{"formula": "hexagonal TiWCP", "sg": "P-6m2, #187", "xc": "PET-MAD-S 1.6 (machine-learned potential)", "conventional cell volume [Å³]": 99.28, "number of atoms in the cell": 8}
{"formula": "orthorhombic BaSiN2", "sg": "Cmce, #64", "xc": "DFT (r2SCAN)", "conventional cell volume [Å³]": 487.7, "number of formula units Z": 8}
{"formula": "rhombohedral B2Al2P3Sb", "sg": "R3m, #160", "xc": "DFT (r2SCAN)", "conventional cell volume (hexagonal axes, Z = 3) [Å³]": 422.6, "volume per atom [Å³]": 17.61}
{"formula": "cubic Ru3Ge", "sg": "Pm-3m, #221", "xc": "DFT (r2SCAN)", "conventional cell volume [Å³]": 56.62, "number of formula units Z": 1}
{"formula": "thortveitite (Sc2Si2O7)", "sg": "C2/m", "xc": "rigid-ion Morse (force field)", "conventional cell volume [Å³]": 256.4, "number of atoms in the cell": 22}
{"formula": "rhombohedral ordered Hg0.5Zn0.5Te", "sg": "R3m, #160", "xc": "DFT-PBEsol", "conventional cell volume (hexagonal axes) [Å³]": 372.1, "number of atoms in the cell": 12}
{"formula": "rhombohedral SnSb2Te4", "sg": "R-3m, #166", "xc": "rev-vdW-DF2", "conventional cell volume (hexagonal axes, 21 atoms) [Å³]": 685.4, "volume per atom [Å³]": 32.64}
{"formula": "NaGdMg2(BF4)8", "sg": "C2/m", "xc": "r2SCAN+rVV10", "conventional cell volume (Z = 2) [Å³]": 1015}
{"formula": "CaF2", "sg": "Pmc21", "xc": "DFT-PBE", "conventional cell volume (Z = 2) [Å³]": 88.09}
{"formula": "orthorhombic W3B", "sg": "Cmcm, #63", "xc": "DFT (r2SCAN)", "conventional cell volume (Z = 4) [Å³]": 212.3}
{"formula": "HfTaFe4", "sg": "P63mc", "xc": "DFT-PBE", "conventional cell volume (Z = 2) [Å³]": 162.5}
{"formula": "rhombohedral ScAlPAs", "sg": "R3m, #160", "xc": "MACE-MPA-0+D3(BJ) (machine-learned potential)", "conventional cell volume (hexagonal axes) [Å³]": 575.1, "number of atoms in the cell": 24}
{"formula": "hexagonal ScPdIn", "sg": "P-62m, #189", "xc": "DFT (r2SCAN)", "conventional cell volume (Z = 3) [Å³]": 174.2}
{"formula": "MnTlSb", "sg": "P4/nmm", "xc": "DFT (r2SCAN)", "conventional cell volume (Z = 2) [Å³]": 169.1, "volume per atom [Å³]": 28.19}
{"formula": "tetragonal CuAgHgGeS4", "sg": "I-4, #82", "xc": "PBEsol+D3(BJ)", "conventional cell volume [Å³]": 326.3, "number of formula units Z": 2}
{"formula": "rhombohedral ordered In0.6Al0.4P0.4Sb0.6", "sg": "R3m, #160", "xc": "SOGGA", "conventional cell volume (hexagonal axes) [Å³]": 850.9, "number of atoms in the cell": 30}